First-principles data

SnSe2 (space group R-3m, no. 166), T = 300 K; r²SCAN+rVV10; median speed of heat-carrying phonons along the highest-κ direction 2.0 km/s; median phonon scattering time for heat-carrying modes in the direction of best heat conduction 9.6 ps
Ga2Au6Ge (space group C2/m, no. 12); r2SCAN; width of the hyperbolic frequency range 0.00 eV; avg. Im ε_inter for λ from 800 to 2500 nm 57
MgHgZn2Te4 (space group P3m1), -3% biaxial strain in the (0001) plane, other dimensions held; PBEsol (remark: without LO-TO splitting); highest-frequency Γ mode without LO–TO splitting 298 1/cm
Sc2GaAlN4 (space group P4/mmm), at 2.5 GPa; HSE06; lattice constant a 3.057 Å; c-axis lattice parameter 8.677 Å; density 4.968 g/cc; mean nearest-neighbour (NN) spacing 2.130 Å; minimum first-shell coordination distance d_min of N 2.099 Å; maximum first-shell bond length around nitrogen 2.239 Å